DFT results

| compound | symmetry | method | remark | result |
|---|---|---|---|---|
| TaNi | Pnma | PET-OMat-S (machine-learned potential) | - | volume 14.7 Å³ per atom |
| EuLu2F8 | C2/m | r²SCAN shifted to the HSE06 gap | - | onset of direct absorption at 1 per μm 4.58 eV; theoretical onset above band gap 0.59 eV; onset of direct absorption at 10 per μm 6.68 eV; direct absorption at 589 nm 0.00 per μm; efficiency of an ideal solar cell 0.5 μm thick by direct absorption 0.0 % |
| Y2FeNiC | P4/mmm | r2SCAN meta-GGA | metallic, and in good metals electrons carry most of the heat | bulk over shear modulus 1.76; longitudinal sound speed 5.62 km/s; transverse sound speed 3.19 km/s; mean sound speed 3.55 km/s; Debye temperature 406 K; minimum lattice thermal conductivity 0.99 W/(m K) |
| NbFe4Pt | F-43m | r2SCAN meta-GGA | - | mean Bader basin volume (Nb) 13.5 Å³; mean Bader basin volume (Fe) 11.4 Å³; mean Bader basin volume (Pt) 19.7 Å³ |
| AgCd2InS4 | I-42m | PBEsol, with HSE06's band energies | - | acoustic phonons' share of the holes' resistance, to the nearest 5% 5 %; momentum relaxation time of holes 22 fs; hole mobility along c, where the crystal is tetragonal, trigonal or hexagonal 52 cm²/(V s); hole mobility from full matrix elements, along the best axis 52 cm²/(V s); size of the Seebeck coefficient with 10¹⁸ holes per cm³, by that model 470 μV/K; holes' density-of-states mass on HSE06's bands 0.98 mₑ |
| V3Mn4Si | R-3m | DFT (PBEsol) | - | density of states within about 0.4 eV of the Fermi level 0.646 states/eV per atom; spin polarisation near the Fermi level -24.76 %; largest spin moment on one atom 0.515 μB |
| Ca2ReRh3 | R-3m | DFT-LDA | - | density of states within about 0.2 eV of the Fermi level 0.542 states/eV per atom |
| LiCoO2(0001)/SrGeTeO6(0001) heterojunction | - | r²SCAN+rVV10 with HSE06 band edges | - | valence offset (film less substrate) 2.58 eV; conduction offset (film less substrate) 1.59 eV |
| Na5FeF8 | Cmmm | HSE06 hybrid DFT | - | theoretical band gap 5.13 eV |
| Ru2Co5 | R-3m | PET-OMat-S (machine-learned potential) | - | elastic constant C44 94.82 GPa; Poisson's ratio (Hill average) 0.280; longitudinal speed of sound in a polycrystal 5.993 km/s; transverse speed of sound in a polycrystal 3.311 km/s; elastic Debye temperature 480.4 K |
| ilmenite-type MgGeO3 | R-3 | a fit to the RPA's screening (on r²SCAN's bands) | - | inverse range of the screening 1.49 Å⁻¹ |
| P6/mmm YCu5(0001) on F-43m GaSb(100), fit 4 | - | r²SCAN+rVV10 | - | shortest distance across 2.50 Å; interface dipole 0.205 eV |